According to r²SCAN+rVV10, glassy 43.4HfO2-16.4Al2O3-15.1La2O3-25TiO2 (mol%) (remark: a learned potential made the glass; this method failed its lab check; its conductivities tend to be low) has a Allen-Feldman thermal conductivity (100 K) of 0.376 W/(m K), a Allen-Feldman thermal conductivity (150 K) of 0.531 W/(m K), a Allen-Feldman thermal conductivity (200 K) of 0.649 W/(m K), a Allen-Feldman thermal conductivity (250 K) of 0.736 W/(m K), a Allen-Feldman thermal conductivity (400 K) of 0.879 W/(m K) and a Allen-Feldman thermal conductivity (500 K) of 0.925 W/(m K). According to r²SCAN+rVV10, amorphous Ge32Sb15Se28Te25 (remark: a learned potential made the glass; this method failed its lab check; its conductivities tend to be low) has a Allen-Feldman thermal conductivity (600 K) of 0.165 W/(m K).